Calculated properties

Task: estimate the r2SCAN result for Cu<sub>5</sub>Pt<sub>6</sub>Rh [No. 71].
Answer: principal EFG component V<sub>zz</sub> at the Rh site 1.69 ×10²¹ V/m² and EFG asymmetry parameter η at the Rh site 0.90

Q: What does r2SCAN give for Cr<sub>6</sub>YP<sub>4</sub> [No. 187]?
A: The principal EFG component V<sub>zz</sub> at the Y site is -3.08 ×10²¹ V/m² and the EFG asymmetry parameter η at the Y site is 0.15.

Task: estimate the r²SCAN+rVV10 result for NiLa<sub>6</sub>Sb<sub>2</sub> [No. 189].
Answer: principal EFG component V<sub>zz</sub> at the Ni site 6.30 ×10²¹ V/m², EFG asymmetry parameter η at the Ni site 0.15, modulus of the nickel nuclear quadrupole coupling e²Qq/h 24.7 MHz, Ni NQR frequency ν<sub>NQR</sub> (highest line) 12.4 MHz, principal EFG component V<sub>zz</sub> at the Sb site -2.01 ×10²¹ V/m² and EFG asymmetry parameter η at the Sb site 0.68

Task: estimate the r2SCAN result for InBiTeO<sub>6</sub> [No. 163].
Answer: principal EFG component V<sub>zz</sub> at the Bi site -5.16 ×10²¹ V/m², EFG asymmetry parameter η at the Bi site 0.00, modulus of the bismuth nuclear quadrupole coupling e²Qq/h 52.6 MHz, Bi NQR frequency ν<sub>NQR</sub> (highest line) 8.77 MHz, principal EFG component V<sub>zz</sub> at the In site 8.32 ×10²¹ V/m² and EFG asymmetry parameter η at the In site 0.00